formula	symmetry	case	method	remark	result
interface of Si1−xGex (x = 0.40625) with Si1−xSnx (x = 0.0625) on a (110) Si0.5Ge0.5 substrate	-	-	HSE06 + spin-orbit coupling	-	ΔE_c (second layer relative to the first layer) -0.171 eV; ΔE_v (first layer relative to the second layer) 0.131 eV; computed bandgap of the first layer 1.00 eV; computed bandgap of the second layer 0.962 eV
monoclinic wolframite scandium niobate	-	-	an optimally tuned hybrid (PBE-based, with a spin-orbit correction)	-	offset of the lowest direct gap above the band gap, calculated with the optimally tuned hybrid 0.04 eV
K2Hf2O5	Pnna	-	r2SCAN	-	static dielectric constant κ 16.8
Ca2Hf7O16	R-3	Hf_i	DD-RSH-CAM	-	(+3/+4) charge transition level above the VBM 4.28 eV; (+3/+4) charge transition level below the CBM 2.83 eV; (+2/+3) charge transition level above the VBM 4.81 eV; (+2/+3) charge transition level below the CBM 2.29 eV; (0/+2) charge transition level above the VBM 5.32 eV; (0/+2) charge transition level below the CBM 1.78 eV
MoSb	P4/nmm	121Sb Mössbauer spectroscopy	r2SCAN+rVV10	-	Sb Mössbauer isomer shift with respect to InSb -2.28 mm/s; Sb quadrupole coupling constant 6.44 mm/s; principal component of the electric field gradient at the antimony site -14.7 ×10²¹ V/m²; quadrupole asymmetry parameter for antimony 0.00
amorphous Hf65Zr35 oxide	-	-	r2SCAN+rVV10	a learned potential made the glass	harmonic specific heat at 500 K 0.372 J/g·K; harmonic specific heat at 600 K 0.384 J/g·K
ZrFeIrAl	F-43m	-	r2SCAN	-	formation enthalpy -0.65 eV atom⁻¹
ScPd3Au2	Cmmm	-	r2SCAN	-	Sc-3d N(E_F) per eV per Sc atom 0.33; Pd-4d N(E_F) per eV per Pd atom 0.18; Au-5d N(E_F) per eV per Au atom 0.091
Cr(SO4)2	P1	-	r2SCAN+U	-	effective DOS N_v (T = 300 K) 3.1e+20 cm⁻³; separation of the two highest valence bands in the VBM spin channel 0.01 eV; energy separation between the spin-up and spin-down valence-band maxima 0.39 eV
CsLa2PS2	R-3m	(0001) slab	r2SCAN+rVV10	-	surface semilocal EA 0.41 eV; surface ionization potential (semilocal DFT) 1.38 eV
BaPd5	P6/mmm	-	r2SCAN	-	principal component of the electric field gradient at the barium site 7.43 ×10²¹ V/m²; quadrupole asymmetry parameter for barium 0.00; absolute value of the nuclear quadrupole coupling constant of barium 42.4 MHz; frequency of the uppermost Ba NQR line 21.2 MHz
C24H32N2NiO10	P-1	-	r2SCAN+rVV10	-	mean Bader atomic volume of nitrogen 13.1 Å³; mean Bader atomic volume of hydrogen 5.0 Å³; mean Bader atomic volume of nickel 9.2 Å³; mean Bader atomic volume of carbon 9.7 Å³; mean Bader atomic volume of oxygen 16.4 Å³
SrGaS3	P-1	-	r2SCAN shifted to the HSE06 gap	-	direct absorption edge (α = 1 μm⁻¹) 3.91 eV; computed absorption threshold measured from the band-gap energy 0.48 eV; direct absorption edge (α = 10 μm⁻¹) 4.09 eV; absorption coefficient at 589 nm from direct transitions 0.00 per μm; theoretical maximum power conversion efficiency of a 0.5 μm thick solar cell from direct absorption 0.2 %
cubic indium(III) oxide	-	(Sn_In + Hf_In) complex	r2SCAN	-	pairing energy (Hf_In• + Sn_In• -> (Hf_In–Sn_In)••, > 0 is attractive) -0.33 eV
Heusler MnCo2Ge	-	-	r2SCAN	doubtful: two programs disagree under PBEsol	k (589 nm) 1.401
KCu2SnF8	P-1	-	HSE06	-	max abs(m) in Cu atomic spheres 0.43 μ_B
Cs2NaErCl6	Fm-3m	Cs_Na, in the growth limit that most favours this defect	r2SCAN+rVV10 with HSE06 band edges	further charges may be stable	defect formation energy at mid-gap 1.54 eV
cubic Li(100) grown on orthorhombic MoGe2(101)	-	-	r2SCAN+rVV10	-	W_sep 2.07 J/m²; shortest interatomic distance across the interface 2.39 Å; contact potential -1.65 eV
ScTa2S6	C2/m	-	r2SCAN+rVV10	-	B_0 41 GPa
Hf4Fe3Co	Pmmm	-	PBEsol+DMFT	-	highest long-lived on-site d-electron moment in the paramagnetic (PM) phase 0.431 μ_B; largest instantaneous d-shell magnetic moment 1.653 μ_B; mass enhancement m*/m 1.536
α-germanium telluride	-	uniaxial strain ε = +3% along [11-20]	WC	-	computed direct band gap 0.498 eV
Th3P4 (thorium(IV) phosphide)	I-43d	Se_P, 1/16 substitution	MACE-MPA-0 (machine-learned potential)	-	energy of substitution -0.65 eV
HfZrO4	P-4m2	Y on Zr's site	r2SCAN, against HSE06's band edges	-	donor transition level below the conduction band minimum 4.86 eV; acceptor ionization energy ΔE_A from the valence band edge 1.10 eV; energy separation between the deepest defect level and the nearest band edge 1.10 eV
Ba2CaAl2P4	C2/m	Ba on Ca's site, in the growth that favours it most	r2SCAN+rVV10 with HSE06 band edges	-	defect formation energy of the 0 charge state for E_F at the valence band edge 1.08 eV